crystal & space group & case & measured & method & result \\
\hline
tetragonal BaNi₂As₂ & I4/mmm, No. 139 & - & - & r²SCAN+rVV10 & calculated density 6.80 g cm⁻³; energy relative to the most stable decomposition products -7 meV per atom; E_coh 4.39 eV atom⁻¹; total density of states (TDOS) at E_F 0.69 per eV per atom \\
Re1 Zr1 & R3̄m, No. 166 & treated as non-magnetic & - & r²SCAN & calculated density 12.38 g cm⁻³; E_coh 6.95 eV atom⁻¹; total density of states (TDOS) at E_F 0.482 per eV per atom \\
BaPO3 & P21/c & - & - & GGA-PBE & calculated density 3.93 g cm⁻³; energy relative to the most stable decomposition products 60 meV per atom; E_coh 5.60 eV atom⁻¹ \\
Cl4 Zr1 & I4/mmm, No. 139 & - & Cl4 Zr1 (P2/c): cohesive energy = 4.28 eV per atom (heats of formation); Cl4 Zr1 (monoclinic, P2/c): density = 2.803 g/cm³ (288 K) & r²SCAN+rVV10 & calculated density 2.96 g cm⁻³; E_coh 4.28 eV atom⁻¹ \\